First-principles data

With PBEsol, we obtain for monoclinic Sn$_{3}$Ni$_{6}$Sc$_{4}$Ge in Pm, monoclinic a unit cell volume of 222.9 Å³, a number of formula units Z of 1 and a volume per atom of 15.92 Å³.

Calculations on monoclinic Al$_{2}$Sc$_{3}$YN$_{6}$ in C2, monoclinic with r2SCAN yield a unit cell volume (24 atoms) of 264.3 Å³ and a volume per atom of 11.01 Å³.

With PBEsol+D3, we obtain for orthorhombic NaNO$_{2}$ (sodium nitrite) in Amm2, orthorhombic a unit cell volume (Z = 2) of 102.3 Å³ and a volume per atom of 12.79 Å³.

Calculations on KBiO2 in Pm with rev-vdW-DF2 yield a unit cell volume of 76.16 Å³ and a number of atoms in the cell of 4.

With PET-OMat-S (machine-learned potential), we obtain for orthorhombic NbTiHfN$_{3}$ in Imm2, orthorhombic a unit cell volume of 130.2 Å³ and a number of atoms in the cell of 12.

With PBE, we obtain for rock-salt LaSe in Fm-3m a unit cell volume (8 atoms) of 227.6 Å³ and a volume per atom of 28.45 Å³.

Calculations on trigonal Lu$_{2}$Y$_{2}$La$_{2}$O$_{9}$ in P3m1, trigonal with PBE yield a unit cell volume (15 atoms) of 217.0 Å³.

With PET-OMAD-S (machine-learned potential), we obtain for cubic Zn$_{6}$W in Fm-3m, cubic a unit cell volume of 434.9 Å³ and a number of atoms in the cell of 28.

With HSE06, we obtain for Mo2Co3Pt in P-6m2 (remark: doubtful) a unit cell volume (6 atoms) of 82.52 Å³ and a volume per atom of 13.75 Å³.

With PBEsol, we obtain for tetragonal GaIr$_{2}$Hf in I4/mmm, tetragonal a unit cell volume of 123.0 Å³ and a number of atoms in the cell of 8.

With r²SCAN+rVV10, we obtain for orthorhombic Bi$_{6}$In$_{2}$Ba$_{5}$ in Pbam, orthorhombic a unit cell volume (Z = 2) of 1035 Å³ and a volume per atom of 39.79 Å³.

With PBEsol, we obtain for tetragonal GaFe$_{2}$Mn in P4/mmm, tetragonal a unit cell volume of 46.21 Å³ and a number of formula units Z of 1.

Calculations on orthorhombic Sn$_{3}$PtLa in Cmmm, orthorhombic with r2SCAN yield a unit cell volume (Z = 4) of 520.6 Å³.

With PBEsol, we obtain for MgRh2Zn3 in P21/m a unit cell volume of 166.9 Å³ and a number of formula units Z of 2.

With MACE-MPA-0 (machine-learned potential), we obtain for triclinic K$_{6}$B$_{2}$AsP$_{3}$ in P1, triclinic a unit cell volume of 354.8 Å³ and a number of atoms in the cell of 12.

With PET-OMat-S (machine-learned potential), we obtain for tetragonal Sn$_{2}$AuCu$_{2}$Pd in I4mm, tetragonal a unit cell volume of 215.4 Å³, a number of atoms in the cell of 12 and a volume per atom of 17.95 Å³.

With HSE06, we obtain for rhombohedral ordered Cd$_{0.8}$Zn$_{0.2}$S in R3m, rhombohedral a unit cell volume (hexagonal axes) of 731.1 Å³ and a number of atoms in the cell of 30.

Calculations on trigonal CdLu$_{2}$Tl$_{2}$Te$_{5}$ in P3m1, trigonal with HSE06 yield a unit cell volume of 344.2 Å³ and a number of atoms in the cell of 10.

Calculations on rhombohedral Mo$_{3}$TeS$_{8}$ in R-3m, rhombohedral with r²SCAN+rVV10 yield a unit cell volume (hexagonal axes) of 748.6 Å³ and a number of formula units Z of 3.

Calculations on MgZnSiO4 in Imma with AM05 yield a unit cell volume of 269.5 Å³, a number of formula units Z of 4 and a volume per atom of 9.623 Å³.

Calculations on trigonal ordered Ge$_{1.5}$Si$_{0.5}$C in P3m1, trigonal with r2SCAN yield a unit cell volume (6 atoms) of 100.1 Å³.

Calculations on tetragonal Al$_{2}$Au$_{4}$TiSc in P4/mmm, tetragonal with r²SCAN+rVV10 yield a unit cell volume (8 atoms) of 134.6 Å³.

With PET-MAD-S 1.6 (machine-learned potential), we obtain for orthorhombic TiAg$_{2}$BeTe$_{4}$ in Ama2, orthorhombic a unit cell volume of 932.2 Å³, a number of atoms in the cell of 32 and a volume per atom of 29.13 Å³.

With r²SCAN+rVV10, we obtain for monoclinic TiCeRbSe$_{4}$ in P2$_{1}$/m, monoclinic a unit cell volume of 428.3 Å³, a number of formula units Z of 2 and a volume per atom of 30.59 Å³.

Calculations on Rb3Ca2Br3Cl4 in Immm with r²SCAN+rVV10 yield a unit cell volume of 817.9 Å³, a number of atoms in the cell of 24 and a volume per atom of 34.08 Å³.

Calculations on TiMnFeGa in P-43m with r2SCAN (remark: doubtful) yield a unit cell volume of 219.3 Å³, a number of atoms in the cell of 16 and a volume per atom of 13.70 Å³.

Calculations on orthorhombic Ag$_{2}$Au in Immm, orthorhombic with TM yield a unit cell volume (6 atoms) of 101.1 Å³.

With optB88-vdW, we obtain for hexagonal PtLi$_{2}$ in P6$_{3}$/mmc, hexagonal a unit cell volume (Z = 2) of 82.41 Å³.

Calculations on Au2GaSn2 in Cmc21 with r2SCAN yield a unit cell volume (Z = 4) of 481.8 Å³ and a volume per atom of 24.09 Å³.

With PBEsol, we obtain for cubic VCo in Pm-3m, cubic a unit cell volume of 23.34 Å³ and a number of formula units Z of 1.

With rev-vdW-DF2, we obtain for hexagonal WPH in P-6m2, hexagonal a unit cell volume (Z = 2) of 67.90 Å³.

With r2SCAN, we obtain for orthorhombic ZnCu$_{2}$GeS$_{2}$Se$_{2}$ in Fmm2, orthorhombic a unit cell volume of 642.9 Å³ and a number of formula units Z of 4.